{"compound": "bilayer with MoSeTe on top of WSeTe", "method": "HSE06 with r²SCAN's spin-orbit shift", "theoretical bandgap of WSeTe [eV]": 1.49, "theoretical bandgap of MoSeTe [eV]": 1.59}
{"compound": "Sb2Te3 on GaTe", "method": "HSE06 with r²SCAN's spin-orbit shift", "theoretical bandgap of GaTe [eV]": 2.11, "theoretical bandgap of Sb2Te3 [eV]": 0.718}
{"compound": "bilayer with zirconium nitride iodide on top of zirconium nitride bromide", "method": "HSE06 with r²SCAN's spin-orbit shift", "theoretical bandgap of ZrNBr [eV]": 2.58, "theoretical bandgap of ZrNI [eV]": 1.17}
{"compound": "bilayer with zirconium nitride iodide on top of In2Se3-up", "method": "HSE06 with r²SCAN's spin-orbit shift", "remark": "unreliable, as it has next to no gap", "theoretical bandgap of In2Se3-up [eV]": 1.50, "theoretical bandgap of ZrNI [eV]": 1.17}
{"compound": "bilayer with WTeSe on top of zirconium disulfide", "method": "HSE06 with r²SCAN's spin-orbit shift", "theoretical bandgap of ZrS2 [eV]": 1.98, "theoretical bandgap of WTeSe [eV]": 1.49}
{"compound": "bilayer with MoSSe on top of tungsten ditelluride", "method": "HSE06 with r²SCAN's spin-orbit shift", "theoretical bandgap of WTe2 [eV]": 1.14, "theoretical bandgap of MoSSe [eV]": 1.94}
{"compound": "Mo0.5W0.5S2 on PtSe2", "method": "HSE06 with r²SCAN's spin-orbit shift", "theoretical bandgap of PtSe2 [eV]": 1.74, "theoretical bandgap of Mo0.5W0.5S2 [eV]": 2.05}
{"compound": "bilayer with germanium monosulfide on top of tin disulfide", "method": "HSE06 with r²SCAN's spin-orbit shift", "theoretical bandgap of SnS2 [eV]": 2.46, "theoretical bandgap of GeS [eV]": 2.38}